## CrAu₅ (C2/m, monoclinic)
r²SCAN results
number of electrons in occupied 3d states per Cr atom: 5.0
DOS-weighted average of E − E_F over occupied Cr 3d states: -1.58 eV
number of electrons in occupied 5d states per Au atom: 9.7
DOS-weighted average of E − E_F over occupied Au 5d states: -4.52 eV

## AgZn₂GaSe₄ (I-42m, tetragonal), Li substituting for Zn, at the chemical potential limit most favorable to the defect
r2SCAN with HSE06 band edges results
ΔH_f (E_F = E_VBM + E_g/2): 0.07 eV

## BaPdIn₂Si (I4mm, tetragonal)
r²SCAN results
(ρλ)_max (worst transport axis): 18.0 ×10⁻¹⁶ Ω m²

## Mg₃ZnCl₈ (R-3m, rhombohedral)
r2SCAN+rVV10 shifted to the HSE06 gap results
long-wavelength index of refraction: 1.74
electronic dielectric constant: 3.02
n at 589 nm: 1.76
long-wavelength birefringence: 0.029
refractive-index anisotropy at 589 nm: 0.031
Abbe number (ν_d): 51

## amorphous Co₀.₇₇B₀.₂₃
r²SCAN results
remark: a learned potential made the glass; this method failed its lab check
κ_lat at room temperature: 0.97 W m⁻¹ K⁻¹

## Ta4Nb3Pt (P4/mmm)
r²SCAN results
mean Bader atomic volume of tantalum: 17.2 Å^3
mean Bader atomic volume of niobium: 16.4 Å^3
mean Bader atomic volume of platinum: 22.3 Å^3

## InZr₂(PO₄)₃ (R-3c, rhombohedral)
r2SCAN shifted to the HSE06 gap results
real part of the refractive index at 589 nm with the electric field perpendicular to c: 1.79
refractive index n in the crystallographic c direction at λ = 589 nm: 1.82

## Ca₂RuSi₂ (C2/m, monoclinic)
r²SCAN results
number of electrons in occupied 4d states per Ru atom: 7.7
DOS-weighted average of E − E_F over occupied Ru 4d states: -2.40 eV
number of electrons in occupied 3p states per Si atom: 3.3
DOS-weighted average of E − E_F over occupied Si 3p states: -2.59 eV

## Y2Co2Ag (P4/mbm)
r²SCAN results
density of electronic states at ε_F: 0.63 per eV per atom

## CoIn (Pm-3m, cubic)
LDA results
formation energy: 0.03 eV atom⁻¹

## La2CuZn4Al3 (P-4m2)
HISS results
C33: 113.2 GPa
C44: 54.13 GPa
isotropic Poisson ratio (VRH): 0.248

## Ca₂LaBiO₆ (R-3, rhombohedral)
HISS results
remark: doubtful
hole eff. mass (directional harmonic avg.): 1.221 m_e